crystal	space group	system	functional	remark	result
V4SnC2Se	P-6m2	(11-20)-oriented surface, thickness t = 4.6 Å	r²SCAN	-	mean nearest-neighbour distance 2.115 Å; slab thickness d between the centres of the outermost atoms 4.458 Å; shortest interatomic distance d_min 1.915 Å
Rb2NaLaF6	I4/m	(100) surface, 9.5 Å film	PBEsol	-	mean nearest-neighbour distance 2.321 Å; slab thickness d between the centres of the outermost atoms 8.940 Å; shortest interatomic distance d_min 2.165 Å
ordered ZnTe0.25S0.25Se0.5	Cm	ε = +2.4% along [010], all other strain components zero	r²SCAN	-	mean nearest-neighbour distance 2.433 Å; shortest Se–neighbor distance in the first coordination shell 2.434 Å; d_max from Se to its first coordination shell 2.531 Å
ordered In1.5Al0.5AsBi	P3m1	fixed In3AlAs2Sb2 cell	r²SCAN	-	mean nearest-neighbour distance 2.644 Å; ⟨dNN⟩ (Bi site, 4-fold coordination) 2.807 Å
Zr2InN	Cmcm	(001)-oriented surface, thickness t = 9.2 Å	r²SCAN	-	mean nearest-neighbour distance 2.391 Å; slab thickness d between the centres of the outermost atoms 7.407 Å; shortest interatomic distance d_min 2.197 Å
4H-Ge	P63/mmc	+3.6% biaxial strain in the (11-20) plane, other dimensions held	r²SCAN	-	mean nearest-neighbour distance 2.498 Å; shortest Ge–neighbor distance in the first coordination shell 2.498 Å; d_max from Ge to its first coordination shell 2.553 Å
VNbC2	I4_1/amd	fixed TaNbC2 cell	r²SCAN	-	mean nearest-neighbour distance 2.210 Å; ⟨dNN⟩ (V site, 6-fold coordination) 2.225 Å
SrIrPd	Imma	on the lattice of SrIrNi	r²SCAN	-	mean nearest-neighbour distance 2.795 Å; ⟨dNN⟩ (Pd site, 6-fold coordination) 2.674 Å
BaPd4B	Pnma	(001)-oriented surface, thickness t = 11.9 Å	r²SCAN	-	mean nearest-neighbour distance 2.300 Å; slab thickness d between the centres of the outermost atoms 11.32 Å; shortest interatomic distance d_min 2.065 Å
BaMgO2	Pmma	-	r²SCAN	doubtful: two programs disagree under PBEsol	mean nearest-neighbour distance 2.296 Å; average distance between Mg and its 6 nearest neighbours 2.426 Å
TiVN	P3m1	(11-20) surface, 4.3 Å film	PBEsol	-	mean nearest-neighbour distance 1.926 Å; slab thickness d between the centres of the outermost atoms 2.867 Å; shortest interatomic distance d_min 1.871 Å
ordered CdS0.4Te0.6	Imm2	(100)-oriented surface, thickness t = 4.4 Å	HSE06	-	mean nearest-neighbour distance 2.587 Å; slab thickness d between the centres of the outermost atoms 3.215 Å; shortest interatomic distance d_min 2.461 Å